211 MAX phase CLu2Sn by a learned potential, quasi-harmonic to first order, on a structure that the potential relaxed and DFT didn't -> mean linear thermal expansion at 300 K by a learned potential 9.0 10⁻⁶/K, mean linear thermal expansion from 300 to 1000 K by a learned potential 9.5 10⁻⁶/K, mean Grüneisen parameter at 300 K by a learned potential 1.37, thermal pressure coefficient at 300 K by a learned potential 2.49 MPa/K, thermal expansion along a at 300 K by a learned potential 9.9 10⁻⁶/K, thermal expansion along b at 300 K by a learned potential 9.9 10⁻⁶/K
ClCuI2 in Cm, monoclinic by r²SCAN+rVV10 -> density 4.80 g/cm³, energy above competing phases 167 meV/atom, cohesive energy 2.29 eV/atom